Simulation summary

Task: estimate the r2SCAN result for GaNSc$_2$Ti [P4/mmm].
Answer: abs. cross section per particle volume (small sphere in water, 400–700 nm) 12 μm²/μm³ and abs. cross section per particle volume (small sphere in water, 700–1350 nm) 4.6 μm²/μm³

Q: What does r²SCAN shifted to the HSE06 gap give for As$_2$GeLi$_2$ [P2$_1$/c]?
A: The refractive index n for 589 nm light polarised at 18° to the c axis is 3.66, the refractive index along the b axis at 589 nm is 3.90 and the n (λ = 589 nm, E at 20° to a) is 4.62.

Q: What does r²SCAN+U give for Cs$_2$MnO$_4$ (caesium manganate) [Cc]?
A: The magnetic moment at the Mn site is 0.82 Bohr magnetons.

Q: What does r2SCAN give for Cu4Zn3Ga2 [R-3m]?
A: The real part of the dielectric function at 633 nm is -8.8 and the imaginary part of the relative permittivity at 633 nm is 14.

Task: estimate the r2SCAN result for Mg$_2$GeO$_4$ (magnesium orthogermanate) [Imma].
Answer: shear modulus of elasticity 83.6 GPa and E-modulus 214 GPa
Measurements on Mg2GeO4 (spinel, Fd-3m) find a shear modulus of 110 GPa (single crystal, 298 K).

Task: estimate the r²SCAN+rVV10 result for Fm-3m ZrC(100) on Fm-3m Cu(100).
Answer: work of separation 2.49 J m-2, shortest nearest-neighbour distance across the interface 2.02 Å and contact potential difference Φ(film) − Φ(substrate) -0.469 eV

Task: estimate the r2SCAN result for Cu$_3$KTe$_2$ [C2/m].
Answer: nearest-neighbour Cu–Cu distance 2.46 Å, minimum copper–tellurium bond distance d$_{min}$ 2.53 Å and minimum potassium–tellurium bond distance d$_{min}$ 3.54 Å

Q: What does r2SCAN give for AlGa$_2$La$_3$Si$_3$Sr$_3$ [C2]?
A: The formation energy per atom is -0.61 eV atom⁻¹.